DFT results

DFT (r2SCAN) run on tetragonal CuHfPSi (P4/nmm, no. 129) finished: number of 5d electrons per hafnium atom in filled states = 3.3, Hf 5d-band center vs. EF (occupied states) = -3.59 eV, number of 3d electrons per copper atom in filled states = 9.7, Cu 3d-band center vs. EF (occupied states) = -4.10 eV, number of 3p electrons per silicon atom in filled states = 2.8, Si 3p-band center vs. EF (occupied states) = -4.19 eV